{"compound": "C13H15CdI2N5", "space_group": "P-1", "method": "r²SCAN+rVV10", "field gradient Vzz (Cd) [×10²¹ V/m²]": 6.06, "field gradient's asymmetry (Cd)": 0.94}
{"compound": "hexagonal Mg4NiPtIn2", "space_group": "P-6m2", "method": "r2SCAN", "colour CIELAB (L*)": 81, "colour CIELAB (a*)": -1, "colour CIELAB (b*)": 3, "colour CIELAB (C*)": 3}
{"compound": "Hg3ZnS4", "space_group": "I-42m", "method": "r²SCAN+rVV10", "net moment [μB/atom]": 0.0}
{"compound": "rhombohedral K2ZnGeCl6", "space_group": "R3", "method": "PBEsol", "lowest optical phonon at the zone centre (negative if imaginary) [cm⁻¹]": 35.08}